Calculated properties

Compound	Symmetry	System	Theory	Remark	Result
BaCaVF6	P-31c, #163	-	r2SCAN+U	-	density of states effective mass for electrons 0.35 mₑ; effective density of states in the conduction band at 300 K 5.3e+18 per cm³; energy separation to the next conduction band of the same spin 1.06 eV; separation between Ec↑ and Ec↓ 0.19 eV; m*_DOS,h 42 mₑ; VB effective density of states at 300 K 6.8e+21 per cm³
Cs7Fe4Te8	Cc, #9	-	r2SCAN+rVV10 shifted to the HSE06 gap	-	computed offset of the absorption onset above the band gap 0.03 eV; direct absorption onset at α = 10 μm⁻¹ 1.98 eV; α_direct at λ = 589 nm 11 per μm; theoretical maximum power conversion efficiency of a 0.5 μm thick solar cell from direct absorption 30.8 %
C6H8KNO4	C2/c	-	r2SCAN+rVV10	-	Bader volume averaged over K sites 18.8 Å^3; Bader volume averaged over C sites 9.1 Å^3; Bader volume averaged over O sites 15.6 Å^3; Bader volume averaged over N sites 7.6 Å^3; Bader volume averaged over H sites 6.6 Å^3
RbSrBeBr5	C2/c	-	r2SCAN+rVV10	-	hull distance 72 meV per atom; cohesion energy 3.56 eV atom⁻¹; ρ 3.50 g/cc
Ca2AgZn5	Cmcm, #63	-	DFT (r2SCAN)	-	Drude plasma energy ħΩ_p 4.47 eV; root-mean-square Fermi velocity 5.93 ×10⁵ m/s; ρ0λ product 15.8 ×10⁻¹⁶ Ω m²; minimum plasma frequency 3.61 eV; largest principal value of ωp 4.92 eV; product of resistivity and electron mean free path along the most favourable axis 13.5 ×10⁻¹⁶ Ω m²
Sr4ScV3O12	I4/mmm, #139	-	r2SCAN+U	-	conduction-band effective mass parallel to the ab plane 0.53 mₑ; effective electron mass in the c direction 9.9 mₑ
ordered In0.5Ga0.5Se	P3m1, #156	-	r2SCAN+D3(BJ)	-	average electron effective mass 0.13 mₑ
Ag2CuPTe4	I-4, #82	-	r2SCAN+SOC	The undoped crystal's own electrons and holes change the coefficient by 10 μV/K or more up to 10¹⁹ per cm³ at 300 K, up to 10²⁰ at 600 K and up to 10²⁰ at 900 K, and the second set's often at heavier doping and lower temperature too. Those values hang on the overlap, and on giving electrons and holes the same relaxation time. r2SCAN can close a real gap. HSE06 gives these bands a gap of 0.37 eV	300 K thermoelectric power (TEP) without doping -1 μV/K; 600 K thermoelectric power (TEP) without doping 12 μV/K; 900 K thermoelectric power (TEP) without doping 29 μV/K
AmO2	Fm-3m	P substituting for O, 1 in 16	DFT-PBEsol	-	total spin moment per cell 39 μ_B; largest on-site spin moment 4.803 μ_B
La2ZrO5	Cmcm, #63	Y atom occupying a La lattice site, 1 out of 8	HISS	-	computed widest band gap in the vicinity of the Fermi level 5.862 eV; computed ε(lowest unoccupied) − ε(highest occupied) 5.862 eV
La3PdGa3Ge2	P-62m	-	DFT (r2SCAN)	-	Ge 4p projected DOS at the Fermi level (states/eV per Ge atom) 0.14
LaPd2GaGe	P4/nmm, #129	-	DFT (r2SCAN)	-	reflectivity (450 nm) 42 %; reflectivity (550 nm) 51 %; reflectivity (633 nm) 56 %; reflectivity (650 nm) 57 %
Nb2NiSi2	Immm, #71	-	DFT (r2SCAN)	-	imaginary part of the interband dielectric function at 0.5 eV 61; imaginary part of the interband dielectric function at 0.75 eV 45; imaginary part of the interband dielectric function at 1 eV 38; imaginary part of the interband dielectric function at 1.25 eV 34; imaginary part of the interband dielectric function at 1.5 eV 27; imaginary part of the interband dielectric function at 2 eV 19
C18H4I4N4S4	P-1, #2	-	HSE06+D3(BJ)	-	computed smallest direct gap 2.198 eV; directionally averaged hole effective mass (harmonic mean) 3.371 mₑ
I4/m Nb4N5(001) on Fm-3m NbN(100)	-	-	r2SCAN+rVV10	-	W_sep 3.42 J/m2; shortest interatomic distance across the interface 2.17 Å; contact potential difference Φ(Nb4N5) − Φ(NbN) 0.226 eV
CuPI5	P-1, #2	-	r2SCAN+rVV10	the magnetic order is undecided	largest local moment 0.19 μ_B; net magnetization 0.00 T; abs((N_↑ − N_↓)/(N_↑ + N_↓)) at EF 0.00 %; ferromagnetic stabilization energy relative to the lowest competing magnetic order -1 meV per magnetic atom
Sr2RuIrO6	R-3	99Ru Mössbauer spectrum	DFT (r2SCAN)	-	isomeric shift of ruthenium referred to Ru metal -0.23 mm/s; eQV_zz(Ru) -0.04 mm/s; zz component of the Ru electric-field-gradient tensor in its principal axis system -0.56 ×10²¹ V/m²; Ru-site field-gradient asymmetry parameter 0.00
Y5GeSe4	Immm, #71	-	DFT (r2SCAN)	-	elastic shear modulus 47.0 GPa; Young's modulus 118 GPa; Poisson ratio 0.25; ρ 5.69 g/cc; bulk modulus B 79.3 GPa; universal anisotropy index A^U 1.3
CuCd2F6	P42/mnm, #136	-	r2SCAN+U	-	number of 3d electrons per copper atom in filled states 9.1; mean energy of the filled copper 3d states measured from the valence band edge -2.89 eV; number of 4d electrons per cadmium atom in filled states 9.9; mean energy of the filled cadmium 4d states measured from the valence band edge -5.63 eV; number of 2p electrons per fluorine atom in filled states 5.8; mean energy of the filled fluorine 2p states measured from the valence band edge -2.81 eV
Hf2V2Si3	P21/c	dilute Cu solute	DFT (r2SCAN)	-	copper heat of solution 0.73 eV; copper solution energy E_sol at saturation 1.00 eV; V(cell with one Cu solute) − V(pristine cell) 0.5 Å^3; heat of solution at saturation minus that from the element 0.27 eV
CaZnOSe	P63mc, #186	holes	r2SCAN+SOC	-	absolute Seebeck coefficient S(T = 600 K) at doping level N = 1e+18 cm⁻³ 568 μV/K; absolute Seebeck coefficient S(T = 600 K) at doping level N = 1e+19 cm⁻³ 373 μV/K; absolute Seebeck coefficient S(T = 600 K) at doping level N = 1e+20 cm⁻³ 198 μV/K; absolute Seebeck coefficient S(T = 600 K) at doping level N = 1e+21 cm⁻³ 88 μV/K
La2Mo2Si2C	C2/m, #12	-	DFT (r2SCAN)	-	NN Mo–C separation 2.03 Å; NN Mo–Si separation 2.56 Å; NN La–C separation 2.75 Å
DyGa3	Pm-3m, #221	-	DFT (r2SCAN)	-	DOS at EF 0.42 per eV per atom
periclase (MgO)	-	Ga atom occupying a Mg lattice site complexed with a F atom occupying an O lattice site	DFT (r2SCAN)	-	pairing energy (> 0 is attractive) for (F(O)-Ga(Mg))⁺² formed from F(O)⁺¹ + Ga(Mg)⁺¹ -0.59 eV; pairing energy (> 0 is attractive) for (F(O)-Ga(Mg))⁰ formed from F(O)⁺¹ + Ga(Mg)⁻¹ 1.44 eV